Within PBEsol+SOC, LaPdTl (P6̄2m) is found to have a superconducting gap parameter Δ of 0.16 meV, a relative spread of SC gap values of 19 %, a London penetration depth λL of 86 nm, a coherence length of 250 nm, a phonon-enhanced Sommerfeld coefficient of 8.7 mJ/(K² mol of formula units) and a density of states at the Fermi level for both spins of 0.79 per eV per atom.

ScRhIrSi2 (I-4m2) was studied in r²SCAN, where its superconducting gap parameter Δ equals 0.016 meV, its London penetration depth λL equals 51 nm, its coherence length equals 5000 nm, its phonon-enhanced Sommerfeld coefficient equals 6.8 mJ/(K² mol of formula units), its density of states at the Fermi level for both spins equals 0.43 per eV per atom and its unscreened plasma energy ħω_pl equals 4.5 eV.

Within PBEsol+SOC, LaPdHg (P6̄2m) is found to have a superconducting gap parameter Δ of 0.065 meV, a London penetration depth λL of 74 nm, a coherence length of 790 nm, a phonon-enhanced Sommerfeld coefficient of 7.3 mJ/(K² mol of formula units), a density of states at the Fermi level for both spins of 0.71 per eV per atom and an unscreened plasma energy ħω_pl of 3.2 eV.